First-principles data

thallium silver selenide TlAgSe [Pnma, #62] by DFT (r2SCAN) → single-crystal elastic constant C44 21.9 GPa, single-crystal elastic constant C55 14.0 GPa, single-crystal elastic constant C66 13.8 GPa
La₄GeSeS₂ [P2/m, #10] by r2SCAN+rVV10 → single-crystal elastic constant C46 23.9 GPa
holmium iridium silicide HoIrSi₃ [I4mm, #107] by DFT (r2SCAN) → single-crystal elastic constant C11 223 GPa, single-crystal elastic constant C12 81.2 GPa, single-crystal elastic constant C13 103 GPa, single-crystal elastic constant C33 258 GPa, single-crystal elastic constant C44 65.8 GPa, single-crystal elastic constant C66 54.1 GPa
CaScSn intermetallic [P4/nmm, #129] by DFT (r2SCAN) → single-crystal elastic constant C11 86.3 GPa, single-crystal elastic constant C12 21.4 GPa, single-crystal elastic constant C13 27.7 GPa, single-crystal elastic constant C33 96.3 GPa, single-crystal elastic constant C44 29.2 GPa, single-crystal elastic constant C66 33.2 GPa
Zr2CoNi6 [C2/m] by DFT (r2SCAN) → single-crystal elastic constant C46 16.9 GPa
Ti₈FeRh₃ intermetallic [P4/mmm, #123] by DFT (r2SCAN) → single-crystal elastic constant C11 256 GPa, single-crystal elastic constant C13 104 GPa, single-crystal elastic constant C33 245 GPa, single-crystal elastic constant C44 80.1 GPa, single-crystal elastic constant C66 75.5 GPa
divanadium pentoxide [Pnma, #62] by r2SCAN+rVV10 → single-crystal elastic constant C44 32.4 GPa, single-crystal elastic constant C55 27.4 GPa, single-crystal elastic constant C66 39.3 GPa
Ca2BN2 [I4/mmm] by DFT (r2SCAN) → single-crystal elastic constant C11 90.4 GPa, single-crystal elastic constant C12 88.5 GPa, single-crystal elastic constant C13 34.4 GPa, single-crystal elastic constant C33 85.9 GPa, single-crystal elastic constant C44 12.6 GPa, single-crystal elastic constant C66 55.7 GPa